- BaSc2O4 (space group C2/c): r2SCAN meta-GGA unit cell volume (Z = 12) 1173 Å³
- BaAuSi (space group P63/mmc, hexagonal): AM05 volume of the unit cell 158.0 Å³, number of atoms in the cell 6, volume per atom 26.34 Å³
- Pb3Te2Se (space group P-3m1, trigonal): r²SCAN+rVV10 unit cell volume 194.0 Å³, number of atoms in the cell 6
- rock-salt InP (space group Fm-3m, cubic): optB88-vdW unit-cell volume 175.9 Å³, number of atoms in the cell 8
- Cu8Sn (space group I4/mmm, tetragonal): SevenNet-l3i5 (machine-learned potential) unit cell volume 234.1 Å³, number of atoms in the cell 18
- Ge2NiF6 (space group P-3, trigonal): rVV10 (remark: doubtful: the cell may not be fully relaxed) unit cell volume 126.5 Å³, number of formula units Z 1, volume per atom 14.06 Å³
- Ti3WPd2 (space group Cmmm, orthorhombic): DFT (PBEsol) volume of the unit cell 183.1 Å³, number of atoms in the cell 12
- RbMgP (space group P4/nmm, tetragonal): r²SCAN+rVV10 volume of the conventional unit cell 157.6 Å³, number of formula units Z 2
- MgSc2SnO6 (space group P-3m1): r2SCAN meta-GGA volume of the unit cell (Z = 1) 123.2 Å³
- Si2CGe (space group Cm): GFN1-xTB (tight binding) cell volume (Z = 6) 395.2 Å³
- Ni12Si3As (space group Im-3m): r2SCAN meta-GGA unit cell volume (32 atoms) 338.6 Å³
- W (space group P6/mmm, hexagonal): AM05 unit-cell volume (3 atoms) 48.03 Å³, volume per atom 16.01 Å³